First-principles data

DFT-r2SCAN gives YPdIn (space group F-43m, cubic) a cell volume V (12 atoms) of 293.9 Å³ and a volume per atom of 24.49 Å³.
DFT-PBEsol gives CuAl2-type Ta2Ni (space group I4/mcm, tetragonal) a conventional cell volume (12 atoms) of 182.6 Å³.
r²SCAN+rVV10 predicts that KCu4AsS4 (space group P21, monoclinic) has a cell volume V of 378.4 Å³ and a number of atoms in the cell of 20.
DFT (LDA) gives CaBr2 (space group Pnma, orthorhombic) (remark: doubtful: it relaxed to a cell whose proportions differ from the given one's by over 8%) a unit cell volume of 355.6 Å³, a number of formula units Z of 4 and a volume per atom of 29.64 Å³.
DFT-PBEsol gives V5OsSi2 (space group P-4m2) a unit-cell volume (Z = 1) of 100.5 Å³ and a volume per atom of 12.56 Å³.
PET-MAD-S 1.6 (machine-learned potential) gives ZrAu3 (space group P63/mmc, hexagonal) a conventional cell volume (Z = 2) of 148.9 Å³ and a volume per atom of 18.62 Å³.
DFT-r2SCAN gives CaRh2As2 (space group I4/mmm, tetragonal) a volume of the conventional unit cell (10 atoms) of 180.6 Å³.
PET-OMat-S (machine-learned potential) predicts that Ti2MoRh (space group Fm-3m, cubic) has a unit cell volume of 243.3 Å³ and a number of formula units Z of 4.
DFT-HSE06 predicts that CsHS (space group I4/m, tetragonal) has a conventional cell volume of 645.4 Å³ and a number of formula units Z of 8.
SCAN gives hexagonal close-packed Os a volume of the unit cell of 27.36 Å³ and a number of atoms in the cell of 2.
DFT-HSE06 predicts that PdGeS (space group Pca21) has a unit cell volume (Z = 4) of 203.9 Å³ and a volume per atom of 16.99 Å³.
DFT-r2SCAN predicts that La3Y7 (space group C2/m, monoclinic) has a unit-cell volume of 691.6 Å³ and a number of formula units Z of 2.